Simulation summary

DFT-PBEsol predicts that orthorhombic Mo₃RhPt₂ [Pmma, no. 51] has a unit cell volume of 175.8 Å³ and a number of formula units Z of 2.

GFN1-xTB (tight binding) gives zinc-blende GaAs [F-43m] a cell volume (Z = 4) of 192.9 Å³ and a volume per atom of 24.11 Å³.

DFT-HSE06 predicts that tetragonal Al₂TeSe₄ [I4/m, no. 87] has a conventional cell volume (Z = 2) of 376.6 Å³.

DFT-r2SCAN gives tetragonal ScZr₂Au₂ [I4/mmm, no. 139] a unit cell volume (Z = 2) of 204.3 Å³ and a volume per atom of 20.43 Å³.

DFT-HSE06 gives monoclinic PdCu₂Sn₄ [C2/m, no. 12] a cell volume V of 281.6 Å³, a number of formula units Z of 2 and a volume per atom of 20.12 Å³.

DFT-r2SCAN predicts that orthorhombic Hf₃NbSi₄As₄ [Pmma, no. 51] has a unit cell volume of 414.7 Å³ and a number of formula units Z of 2.

rev-vdW-DF2 gives trigonal Ag₂SeO₃ [P3, no. 143] a volume of the unit cell of 92.76 Å³ and a number of formula units Z of 1.

DFT-HSE06 predicts that orthorhombic Cu₁₀Hg₄AlGa [Cmmm, no. 65] has a unit cell volume of 465.3 Å³ and a number of atoms in the cell of 32.